First-principles data

Task: estimate the r²SCAN shifted to the HSE06 gap result for tetragonal PtSe (P4_2/mmc).
Answer: threshold energy for direct absorption of 10 per micrometer 2.21 eV and ideal PCE at 0.5 μm absorber thickness (direct transitions only) 14.4 %

Q: What does r²SCAN shifted to the HSE06 gap give for cubic Sr3GeO5 (P-43m)?
A: The threshold energy for direct absorption of 10 per micrometer is 5.92 eV, the optical absorption coefficient for vertical transitions at a wavelength of 589 nm is 0.00 per μm and the ideal PCE at 0.5 μm absorber thickness (direct transitions only) is 0.1 %.